r2SCAN+U+rVV10 shifted to the HSE06 gap gives Cs2AgCrBr6 (space group Fm-3m) a static refractive index n(0) of 2.13, a clamped-ion dielectric permittivity ε(∞) of 4.55, an index of refraction at 589 nm of 2.43, a threshold energy for direct absorption of 1 per micrometer of 2.57 eV, a calculated absorption onset relative to the band gap of 0.51 eV and a threshold energy for direct absorption of 10 per micrometer of 2.60 eV.